* Zr3W3Sb4Te10 (R3m): r²SCAN+rVV10 B$_{0}$ 98 GPa
* VPb2Br6 (C2/m): rVV10 B$_{0}$ 26 GPa
* orthorhombic intermetallic WRh (Pmma): r2SCAN B$_{0}$ 314 GPa
* monoclinic Ca$_{6}$SeTe$_{5}$ (C2/m): r²SCAN+rVV10 B$_{0}$ 43 GPa
* ZrFeB4 (Cmmm): r2SCAN B$_{0}$ 224 GPa
* tetragonal intermetallic Hf$_{4}$ZnGa (P4/mcc): PET-OMat-S (machine-learned potential) B$_{0}$ 109 GPa
* orthorhombic BiIO$_{2}$Sr (Cmcm): r2SCAN B$_{0}$ 41 GPa
* orthorhombic yttrium palladium silicide (Y$_{5}$Pd$_{4}$Si$_{6}$) (Immm): r2SCAN B$_{0}$ 117 GPa